Computed values

We ran PBE on orthorhombic Hf$_2$TiGeO$_8$ (space group No. 47) and found that its cell volume is 137.8 Å³, its number of atoms in the cell is 12 and its volume per atom is 11.48 Å³. We ran EAM (force field) on L12 FeNi$_3$ (space group No. 221) and found that its unit cell volume is 41.47 Å³ and its number of atoms in the cell is 4.